First-principles data

Calculations on IrY6I10 in P-1 with r²SCAN+rVV10 yield a cell volume V (Z = 1) of 625.8 Å³ and a volume per atom of 36.81 Å³.

With PET-OMAD-S (machine-learned potential), we obtain for AgZrNO in P4/mmm a cell volume V (Z = 1) of 47.82 Å³.

With r²SCAN+rVV10, we obtain for Sn3KTe4 in Cmmm a cell volume V (16 atoms) of 522.1 Å³.

Calculations on YbNaCs2F6 in Fm-3m with DFT (PBEsol) yield a cell volume V of 710.9 Å³, a number of formula units Z of 4 and a volume per atom of 17.77 Å³.

Calculations on Ga20Pd11U4 in C2/m with r2SCAN meta-GGA yield a cell volume V (70 atoms) of 1199 Å³ and a volume per atom of 17.13 Å³.

With r2SCAN meta-GGA, we obtain for AgPd3 in Cmmm a cell volume V (Z = 2) of 123.5 Å³.

With MACE-MPA-0+D3(BJ) (machine-learned potential), we obtain for Hg2CuBSe4 in I-4 a cell volume V (Z = 2) of 359.6 Å³ and a volume per atom of 22.48 Å³.

Calculations on Cd2CaP2 in P-3m1 with DFT (PBE) yield a cell volume V (Z = 1) of 113.6 Å³.

Calculations on C10H8ClNO2S in P-1 with HSE06+D3 yield a cell volume V of 534.8 Å³ and a number of atoms in the cell of 46.

Calculations on GaAlO3 in Pm with DFT (PBEsol) yield a cell volume V of 96.84 Å³ and a number of atoms in the cell of 10.

With PET-OMat-S (machine-learned potential), we obtain for CoHf4P in P4/mcc a cell volume V of 215.6 Å³, a number of atoms in the cell of 12 and a volume per atom of 17.97 Å³.

Calculations on IrSi2 in Pnnm with GAM yield a cell volume V (6 atoms) of 88.97 Å³ and a volume per atom of 14.83 Å³.